Simulation summary

trigonal Al2CF2 (P-3m1) by r2SCAN+D4 -> unit-cell volume 51.80 Å³, number of formula units Z 1